AM05 gives quaternary Heusler MnCoNiSn (-1% (001) biaxial strain) a volume of 13.1 Å³ per atom.
HSE06 predicts that triphylite (lithium ferrophosphate) has a volume expansion on Li insertion, relative to the empty host of 4.2 %, an average voltage for complete lithium deintercalation of 3.19 V, an avg. E_bind per Li atom of 3.19 eV, a calculated Eg (Li fully extracted) of 3.90 eV and a decomposition energy after full lithium extraction (negative if stable) of 30 meV per atom.
r2SCAN + spin-orbit coupling gives Cs2PtC2 (space group P-3m1, trigonal) (remark: The undoped crystal's own electrons and holes change the coefficient by 10 μV/K or more up to 10¹⁸ per cm³ at 900 K, and the second set's often at heavier doping and lower temperature too. Those values hang on the gap, and on giving electrons and holes the same relaxation time. r2SCAN usually makes a gap too narrow. HSE06 gives these bands a gap of 1.53 eV) a thermopower S (undoped, a direction, 600 K) of -856 μV K⁻¹, a thermopower S (undoped, a direction, 900 K) of -624 μV K⁻¹, an intrinsic c-axis thermopower at 600 K of 117 μV K⁻¹ and an intrinsic c-axis thermopower at 900 K of 87 μV K⁻¹.
r2SCAN + spin-orbit coupling gives holes in PbFCl-type PrOCl (space group P4/nmm) a S (900 K, doping 1e+18 cm⁻³) of 876 μV K⁻¹, a S (900 K, doping 1e+19 cm⁻³) of 677 μV K⁻¹, a S (900 K, doping 1e+20 cm⁻³) of 479 μV K⁻¹ and a S (900 K, doping 1e+21 cm⁻³) of 280 μV K⁻¹.
WC gives TaRh3 (space group P6_3/mmc, hexagonal) a density of electronic states g(E) within roughly 0.2 eV on either side of the Fermi level of 0.667 states/eV per atom.
r²SCAN predicts that Mg2Rh4AlGe (space group P4/mmm, tetragonal) has a ħΩ_p of 4.7 eV, an rms Fermi velocity of 0.79 ×10⁶ m/s, an Allen–Dynes logarithmically averaged phonon energy of 20 meV, a ħω̄_2 of 25 meV, a λ⟨(ħω)²⟩ of 41 meV² and a phonon energy at which the cumulative electron-phonon coupling λ(ω) reaches half its total of 20 meV.
r²SCAN predicts that Mg2ZrPd9 (space group P4/mmm) has an EFG tensor eigenvalue Vzz for Mg of 0.10 ×10²¹ V/m², a quadrupole asymmetry parameter for magnesium of 0.00, a Mg NQCC (absolute value) of 0.475 MHz, a highest pure quadrupole resonance frequency of magnesium of 0.143 MHz, an EFG tensor eigenvalue Vzz for Zr of -0.73 ×10²¹ V/m² and a quadrupole asymmetry parameter for zirconium of 0.00.
r²SCAN predicts that stannite copper cadmium tin selenide (space group I-42m, tetragonal) has an average on-site IFC (Cu) of 57 N/m, an average on-site IFC (Cd) of 82 N/m, an average on-site IFC (Sn) of 170 N/m and an average on-site IFC (Se) of 122 N/m.
r2SCAN+D4 predicts that Ba2HgO2Br2 (space group C2/m, monoclinic) (under uniaxial strain of +2.4% in the [001] direction, other dimensions fixed) has a static dielectric constant of 10.1.
r²SCAN predicts that the complex formed by substitutional silicon on the hafnium site and interstitial nitrogen in monoclinic hafnium dioxide (space group P2_1/c, monoclinic) (remark: the host may rearrange around Si_Hf–N_i(-3); N_i(-3) can rearrange into a lower defect; the host may rearrange around N_i(-3); N_i can rearrange into a lower defect) has an Eb (Si(Hf)^{0} + N(i)^{-3} -> (Si(Hf)–N(i))^{-3}, positive means attraction) of 1.63 eV.
r²SCAN gives K4PaNb3O12 (space group Im-3m, cubic) a convex hull distance ΔE_hull of 38 meV per atom, an E_coh of 6.05 eV per atom, a theoretical density of 5.21 g/cm³ and a SOC-corrected formation energy of -2.894 eV per atom.
HSE06 gives CdBeSe2 (space group I-42d, tetragonal) a calculated minimum direct energy gap of 2.81 eV.